Simulation summary

Compound  Symmetry  Method  Result
AlTiN2  P4/mmm  r²SCAN  Drude plasma frequency in the a direction 6.2 eV; ħω_p,c 5.5 eV
orthorhombic Sc3Cu4Si4  Immm  r²SCAN  unscreened plasma frequency 3.2 eV; root-mean-square Fermi velocity 0.54 ×10⁶ m/s; spin-summed density of states at the Fermi energy 0.20 per eV per atom; total e–ph coupling constant 0.14; electron–phonon transport coupling constant λtr 0.15; phonon energy at which the cumulative transport electron-phonon coupling reaches half its total 24 meV
hexagonal LaCuSn  P63/mmc  r²SCAN  Drude plasma frequency in the a direction 2.3 eV; ħω_p,c 1.2 eV
hexagonal Zr3Cu4Si2  P-62m  r²SCAN  unscreened plasma frequency 2.1 eV; root-mean-square Fermi velocity 0.25 ×10⁶ m/s; spin-summed density of states at the Fermi energy 0.45 per eV per atom; total e–ph coupling constant 0.33; electron–phonon transport coupling constant λtr 0.36; phonon energy at which the cumulative transport electron-phonon coupling reaches half its total 19 meV
tetragonal Sc3As2Te  I4/mmm  PBEsol + spin-orbit coupling  Drude plasma frequency in the a direction 4.0 eV; ħω_p,c 3.8 eV
hexagonal Sc3RuPt2Ga3  P-62m  r²SCAN  unscreened plasma frequency 3.2 eV; root-mean-square Fermi velocity 0.34 ×10⁶ m/s; spin-summed density of states at the Fermi energy 0.55 per eV per atom; total e–ph coupling constant 0.49; electron–phonon transport coupling constant λtr 0.49; phonon energy at which the cumulative transport electron-phonon coupling reaches half its total 14 meV
VRh3  Pm-3m  r²SCAN  unscreened plasma frequency 5.7 eV; root-mean-square Fermi velocity 0.57 ×10⁶ m/s; spin-summed density of states at the Fermi energy 0.50 per eV per atom; total e–ph coupling constant 0.29; electron–phonon transport coupling constant λtr 0.29; phonon energy at which the cumulative transport electron-phonon coupling reaches half its total 21 meV
tetragonal LaAuAl3  I4mm  PBEsol + spin-orbit coupling  Drude plasma frequency in the a direction 4.0 eV; ħω_p,c 3.8 eV
La3V2N6  I4/mmm  r²SCAN  Drude plasma frequency in the a direction 3.1 eV; ħω_p,c 0.69 eV
tetragonal Co4Pt5  I4/mmm  PBEsol  ωp for majority-spin electrons 4.5 eV; N(EF) for majority spin 0.21 per eV per atom; majority-spin electron–phonon coupling constant λ 0.16; majority-spin transport electron-phonon coupling constant 0.15; Drude plasma energy ħω_p in the minority-spin channel 2.6 eV; minority-spin density of states at the Fermi level 0.71 per eV per atom
orthorhombic Rh2B  Pnma  r²SCAN  Drude plasma frequency in the a direction 3.5 eV; plasma frequency along the b axis 3.5 eV; ħω_p,c 2.9 eV
orthorhombic W3Mo  Immm  r²SCAN  Drude plasma frequency in the a direction 7.5 eV; plasma frequency along the b axis 7.5 eV; ħω_p,c 7.6 eV
Zr2SbP  P63/mmc  r²SCAN  unscreened plasma frequency 2.5 eV; root-mean-square Fermi velocity 0.44 ×10⁶ m/s; spin-summed density of states at the Fermi energy 0.26 per eV per atom; total e–ph coupling constant 0.15; electron–phonon transport coupling constant λtr 0.17; phonon energy at which the cumulative transport electron-phonon coupling reaches half its total 21 meV
orthorhombic NbPSe  Immm  r²SCAN  Drude plasma frequency in the a direction 3.2 eV; plasma frequency along the b axis 3.4 eV; ħω_p,c 2.2 eV
tetragonal Ta5Ge3  I4/mcm  r²SCAN  Drude plasma frequency in the a direction 4.1 eV; ħω_p,c 3.9 eV
IrSb  P63/mmc  r²SCAN  unscreened plasma frequency 6.7 eV; root-mean-square Fermi velocity 0.87 ×10⁶ m/s; ħω_ln 8.0 meV; coupling-weighted RMS phonon energy 11 meV; EPC constant λ × second moment of the phonon energy ⟨ω²⟩ 100 meV²; phonon energy at which the cumulative electron-phonon coupling λ(ω) reaches half its total 6.9 meV
alpha-tantalum hemicarbide  -  r²SCAN  Drude plasma frequency in the a direction 3.7 eV; ħω_p,c 4.1 eV
orthorhombic Ba4Nb14O23  Cmmm  PBEsol  unscreened plasma frequency 2.2 eV; root-mean-square Fermi velocity 0.37 ×10⁶ m/s; ħω_ln 26 meV; coupling-weighted RMS phonon energy 34 meV; EPC constant λ × second moment of the phonon energy ⟨ω²⟩ 390 meV²; phonon energy at which the cumulative electron-phonon coupling λ(ω) reaches half its total 27 meV
hexagonal Zr5Sn3B  P63/mcm  PBEsol + spin-orbit coupling  Drude plasma frequency in the a direction 1.8 eV; ħω_p,c 3.8 eV
ScPt5Si  P4/mmm  r²SCAN  unscreened plasma frequency 4.5 eV; root-mean-square Fermi velocity 0.62 ×10⁶ m/s; ħω_ln 14 meV; coupling-weighted RMS phonon energy 18 meV; EPC constant λ × second moment of the phonon energy ⟨ω²⟩ 60 meV²; phonon energy at which the cumulative electron-phonon coupling λ(ω) reaches half its total 12 meV
hexagonal rhodium monotelluride  P63/mmc  PBEsol + spin-orbit coupling  Drude plasma frequency in the a direction 5.3 eV; ħω_p,c 6.0 eV
orthorhombic Nd2Ni7P4  Pmn21  PBEsol  unscreened plasma frequency 2.0 eV; root-mean-square Fermi velocity 0.18 ×10⁶ m/s; spin-summed density of states at the Fermi energy 0.60 per eV per atom; total e–ph coupling constant 0.32; electron–phonon transport coupling constant λtr 0.32; phonon energy at which the cumulative transport electron-phonon coupling reaches half its total 19 meV
ThCr2Si2-type YIr2Si2  -  r²SCAN  unscreened plasma frequency 4.5 eV; root-mean-square Fermi velocity 0.56 ×10⁶ m/s; spin-summed density of states at the Fermi energy 0.40 per eV per atom; total e–ph coupling constant 0.34; electron–phonon transport coupling constant λtr 0.35; phonon energy at which the cumulative transport electron-phonon coupling reaches half its total 17 meV
trigonal Fe2Zn  P-3m1  PBEsol  ωp for majority-spin electrons 4.5 eV; N(EF) for majority spin 0.35 per eV per atom; majority-spin electron–phonon coupling constant λ 0.22; majority-spin transport electron-phonon coupling constant 0.22; Drude plasma energy ħω_p in the minority-spin channel 2.2 eV; minority-spin density of states at the Fermi level 0.11 per eV per atom